DFT results

monoclinic AtBr5Na6 (space group C2/m)
functional: r²SCAN+SOC
valence spin splitting: 0.00 meV
valence spin splitting coefficient α: 0.00 eV Å
conduction spin splitting: 0.00 meV
conduction spin splitting coefficient α: 0.00 eV Å

monoclinic Pb2Rb2STe2 (space group C2/m)
functional: r²SCAN+SOC
valence spin splitting: 0.00 meV
valence spin splitting coefficient α: 0.00 eV Å
conduction spin splitting: 0.00 meV
conduction spin splitting coefficient α: 0.00 eV Å